r2SCAN meta-GGA gives TiIrZn2 (P21/m, no. 11) a CIE L* of 76, a CIELAB red-green coordinate a* of 2, a CIELAB yellow-blue coordinate b* of 1 and a C* value in CIELAB color space of 2. r2SCAN meta-GGA predicts that Yb3Sn5 (Cmcm) has a Fermi-level DOS including spin-orbit effects of 1.09 per eV per atom. r2SCAN shifted to the HSE06 gap gives KNaSb2O4 (C2, no. 5) an energy at which direct absorption first reaches 1 per micrometre of 3.23 eV, a calculated absorption onset energy minus bandgap of 0.23 eV, an energy at which direct absorption first reaches 10 per micrometre of 4.32 eV, an optical absorption coefficient for vertical transitions at a wavelength of 589 nm of 0.00 per μm and a theoretical maximum power conversion efficiency of a 0.5 μm thick solar cell from direct absorption of 2.5 %. r2SCAN+rVV10 predicts that the (001) surface of BiSbS3 (Pnma) (ending in S over Sb, from the bulk band edges) has a surface electron affinity χ of 4.32 eV.